DFT results

Within r2SCAN, monoclinic Ni$_{7}$La$_{3}$Si$_{4}$ (space group C2/m, monoclinic) is found to have a formation energy relative to the convex hull of 95 meV atom⁻¹, a cohesive energy (E$_{coh}$) of 5.09 eV atom⁻¹, a Fermi-level density of states of 0.75 per eV per atom, a γ$_{bare}$ of 24.8 mJ/(mol K²) and a ρ$_{calc}$ of 6.81 g/cm³.

Within r2SCAN, orthorhombic Au$_{5}$Pd$_{2}$Mn (space group Pbam, orthorhombic) is found to have a formation energy relative to the convex hull of 0.0 meV atom⁻¹, a cohesive energy (E$_{coh}$) of 3.80 eV atom⁻¹, a Fermi-level density of states of 0.26 per eV per atom, a γ$_{bare}$ of 4.88 mJ/(mol K²), a ρ$_{calc}$ of 15.71 g/cm³ and a formation energy with SOC of -0.239 eV atom⁻¹.

cubic In$_{2}$RuLi (space group Fm-3m, cubic) was studied in r2SCAN+rVV10, harmonic, at constant volume, where its C$_{v}$ (r2SCAN, harmonic, T = 298 K) equals 92.4 J/(mol K).

Within PBEsol+DMFT, cubic NiIrTiSc (space group F-43m, cubic) is found to have a Sommerfeld coefficient of 9.652 mJ/(mol K²).